First-principles data

With r2SCAN+rVV10, we obtain for Na3PmBi2Te6 in #12 a hole mass 6° off the a-axis of 0.32 mₑ, an effective mass of holes in the b direction of 0.77 mₑ and a hole effective mass at 6 degrees from the direction perpendicular to the ab plane of 1.2 mₑ. With r2SCAN+U, we obtain for CsCr2TiO8 in #12 an orbital-resolved DOS at E_F for Cr 3d (eV⁻¹ per Cr atom) of 0.43, an orbital-resolved DOS at E_F for Ti 3d (eV⁻¹ per Ti atom) of 0.33 and an orbital-resolved DOS at E_F for O 2p (eV⁻¹ per O atom) of 0.074. With r2SCAN+SOC, we obtain for TbAgSe2 in #109 (remark: The undoped crystal's own electrons and holes change the coefficient by 10 μV/K or more up to 10¹⁸ per cm³ at 900 K, and the second set's often at heavier doping and lower temperature too. Those values hang on the gap, and on giving electrons and holes the same relaxation time. r2SCAN usually makes a gap too narrow. In the DFT code and without spin-orbit coupling, HSE06 gives these bands a gap of 1.43 eV) an intrinsic a-axis conductivity per unit relaxation time (σ_a/τ) at T = 600 K of 0.00049 ×10¹⁸ per Ω m s, an intrinsic a-axis conductivity per unit relaxation time (σ_a/τ) at T = 900 K of 0.021 ×10¹⁸ per Ω m s, a c-axis electrical conductivity per relaxation time σ/τ of the undoped material at 600 K of 0.00047 ×10¹⁸ per Ω m s and a c-axis electrical conductivity per relaxation time σ/τ of the undoped material at 900 K of 0.015 ×10¹⁸ per Ω m s. Calculations on Cu2Ag3Zn4 in C2/m with r²SCAN yield a shear modulus of elasticity of 29.6 GPa, a tensile modulus of 81.8 GPa, a Poisson ratio of 0.38, a crystal density of 9.11 g/cm³, a K of 114 GPa and a universal anisotropy index (5G_V/G_R + K_V/K_R − 6) of 13. Calculations on CaCuAl6 in #123 with r²SCAN yield a principal EFG component V_zz at the Ca site of 1.19 ×10²¹ V/m², a Ca-site field-gradient asymmetry parameter of 0.00, a magnitude of e²qQ/h at the Ca site of 1.17 MHz, a highest pure quadrupole resonance frequency of calcium of 0.251 MHz, a principal EFG component V_zz at the Cu site of -0.76 ×10²¹ V/m² and a Cu-site field-gradient asymmetry parameter of 0.00. Calculations on mazorite (Ba3P2O8) with HSE06+BSE yield a binding energy E_b of the lowest-energy direct exciton of 0.812 eV and a RI at 589 nm (incl. excitons) of 1.861. In experiments on it, the refractive index is 1.645 (at 589 nm, greatest principal value). Calculations on C18H13BF2N2O3 in P-1 with HSE yield a calculated minimum direct energy gap of 2.11 eV and a calculated band gap including spin-orbit coupling of 2.10 eV. Calculations on NbNi2TeSe2 in #11 with r2SCAN+rVV10 yield a bare intraband plasma frequency ħω_p of 1.93 eV, a lowest of the three principal unscreened plasma energies of 0.59 eV, a lowest volume plasmon energy E_p of 19.04 eV, an α_s (opaque sample) of 58 %, a luminous transmittance of a 10 nm thick film of 29 % and a spectral extent of optical hyperbolicity of 0.00 eV. Calculations on hafnium tantalum yttrium silicon oxide glass (Hf0.63Ta0.19Y0.12Si0.06O2.035) with r2SCAN with HSE06's shift (remark: a learned potential made the glass) yield a calculated optical gap E_opt from Tauc extrapolation of 5.193 eV and a refractive index at 633 nm of 2.064. With r2SCAN+U, we obtain for K5UO5 in C2/m a distance to the convex hull of 26 meV per atom and a crystal density of 4.05 g/cm³. With r²SCAN, we obtain for Ba2ZnSn2 in #12 an absorptive part of the interband relative permittivity at 3 eV of 12 and an absorptive part of the interband relative permittivity at 5 eV of 5.9. With r²SCAN, we obtain for Pd5AuGe in #123 a ρ × λ (worst axis) of 15.4 ×10⁻¹⁶ Ω m². With HSE, we obtain for Zn3In2O6 in #1 a magnetization M of 0.0 μ_B/atom. Calculations on a Ti(0001) (P63/mmc)/BaCu2O2(100) (I41/amd) stack with r2SCAN+rVV10 (remark: this method failed a lab check: work of separation) yield an ideal work of separation (W_sep) of 2.89 J/m2. Calculations on BiCrSnO6 in #102 with r2SCAN+U shifted to the HSE06 gap yield a refractive index at 589 nm (E ⊥ c) of 2.30 and a refractive index along the c axis at 589 nm of 2.45. Calculations on Tm on Hg's site in HgZnS2 in Pmn21 with r2SCAN with HSE06 band edges (remark: 4f levels left out) yield a charge-state transition level (+/0) referenced to the VBM of 1.48 eV and a charge-state transition level (+/0) under the CBM of 0.01 eV.